AcScS₃ in Pnma, no. 62 | r2SCAN+rVV10 | volume of the conventional unit cell (Z = 4) 473.2 Å³
AlZn₂KO₄ in I4̄2m, no. 121 | MACE-MPA-0 (machine-learned potential) | volume of the conventional unit cell 209.0 Å³ | number of formula units Z 2
SnW₃ in Pm3̄n, no. 223 | PET-OMAD-S (machine-learned potential) | volume of the conventional unit cell 132.1 Å³ | number of atoms in the cell 8 | volume per atom 16.51 Å³
ThCr2Si2-type Pd₂BaAs₂ | r2SCAN0 | volume of the conventional unit cell 207.8 Å³ | number of formula units Z 2
CuNiSr₂P₂ in P6̄m2, no. 187 | r²SCAN | volume of the conventional unit cell (Z = 1) 121.5 Å³ | volume per atom 20.25 Å³
ScGaInYN4 in Pm | GGA-PBEsol | volume of the conventional unit cell (Z = 1) 116.7 Å³ | volume per atom 14.59 Å³
CdHgZnS3 in Imm2 | LDA | volume of the conventional unit cell (12 atoms) 269.5 Å³ | volume per atom 22.46 Å³
ZnAu₅Ca in I4̄m2, no. 119 | HSE12s+SOC | volume of the conventional unit cell 266.1 Å³ | number of atoms in the cell 14 | volume per atom 19.00 Å³